Simulation summary

When a neutral missing O atom in Ge1 O4 Sn1 (Cmmm, orthorhombic) (O-rich environment, lattice site 4h, frac. coords 0.21 0 0.5) is calculated with r²SCAN, the formation energy E_f is 4.2 eV.
When a neutral Cu interstitial in RuBr3 (P63/mcm) (24-atom cell, Ru-rich) is calculated with PET-MAD-S 1.6 (machine-learned potential) (remark: doubtful: it includes the strain energy of another functional's geometry), the formation energy E_f is 0.2 eV.
When neutral interstitial B in Cu1 Ti3 (Pm3̄n, cubic) (32-atom supercell, Ti-rich conditions) is calculated with PET-OMAD-S (machine-learned potential), the formation energy E_f is 0.6 eV.
We ran GGA-PBEsol on a neutral missing Sb atom in Ca2 Mn1 O6 Sb1 (C2/m, monoclinic) (40-atom supercell, elemental reference states) (remark: not the ground state) and found that its formation energy E_f is 3.7 eV.
We ran r²SCAN on neutral interstitial C in Ca2 La2 Ru1 (P4/mmm, tetragonal) (30-atom supercell, elemental reference states) and found that its formation energy E_f is -0.5 eV.
We ran r²SCAN on the neutral Cu self-interstitial in Cu2 I4 Zn1 (I4̄2m, tetragonal) (35-atom supercell, elemental reference states) and found that its formation energy E_f is 2.1 eV.
We ran r²SCAN on a neutral missing Pt atom in Ba1 Pt1 Sn2 Zn1 (P4/nmm, tetragonal) (Pt-rich) and found that its formation energy E_f is 2.2 eV.
We ran r²SCAN on neutral antisite Ga on the Al sublattice in Al1 Cu4 Ga1 Sc1 Ti1 (P4/mmm, tetragonal) (32-atom supercell, elemental reference states) and found that its formation energy E_f is 0.2 eV.
We ran r²SCAN on a neutral Ag vacancy in Ag6Au (R-3m) (site 6c at 0 0 0.43, Ag-rich) and found that its formation energy E_f is 0.5 eV.
We ran HSE on neutral antisite C on the As sublattice in As1 C2 Hf4 In1 (P6̄m2, hexagonal) (32-atom supercell, elemental reference states) (remark: doubtful: it includes the strain energy of another functional's geometry) and found that its formation energy E_f is 3.1 eV.
When a neutral missing F atom in F6 Ir1 Y1 (R3̄, rhombohedral) (F-rich) is calculated with r²SCAN, the formation energy E_f is 5.0 eV.
We ran GGA-PBEsol on the neutral Cu self-interstitial in Bi1 Cu6 O8 (Fm3̄m, cubic) (30-atom supercell, elemental reference states) and found that its formation energy E_f is 2.0 eV.
When neutral antisite vanadium on the W sublattice (site 2 of 2) in N5 V2 W3 (P6̄m2, hexagonal) (40-atom supercell, elemental reference states) is calculated with r2SCAN+rVV10 (remark: doubtful: it includes the strain energy of another functional's geometry), the formation energy E_f is -2.8 eV.
When a neutral missing Ga atom (14-fold site) in Al2 Ga3 Y1 (P3̄m1, trigonal) (36-atom supercell, elemental reference states) is calculated with GGA-PBEsol (remark: doubtful), the formation energy E_f is 1.2 eV.
When neutral antisite Te on the W sublattice (next to 6 Se) in Se3 Ta1 Te1 W1 (P3m1, trigonal) (36-atom supercell, elemental reference states) is calculated with OFR2 (remark: doubtful: it includes the strain energy of another functional's geometry), the formation energy E_f is 3.6 eV.
When a neutral Ba vacancy in Ba3Y2Cu2PtO10 (C2/m) (site 4i at 0.15 0 0.54, Ba-rich) is calculated with r²SCAN, the formation energy E_f is 7.0 eV.